triclinic C20H14MnS10 [#2]
functional: HSE06
remark: doubtful: it includes the strain energy of another functional's geometry
formation energy: 0.04 eV per atom

rhombohedral magnesium gallium selenide (Mg3Ga2Se6) [#146]
functional: r2SCAN
formation energy: -1.09 eV per atom

orthorhombic ScSi2 (scandium disilicide) [#63]
functional: LDA
formation energy: -0.64 eV per atom

InB3SbAs3 [Pm]
functional: PBEsol
formation energy: 0.23 eV per atom

orthorhombic Al3NP2 [#44]
functional: LDA
formation energy: -0.81 eV per atom

cubic indium niobium oxide (InNbO3) [#227]
functional: r2SCAN
formation energy: -2.29 eV per atom

triclinic C12H23NO6 [#1]
functional: r2SCAN+rVV10
formation energy: -0.43 eV per atom

cubic vanadium silicide (VSi) [#198]
functional: r2SCAN
formation energy: -0.45 eV per atom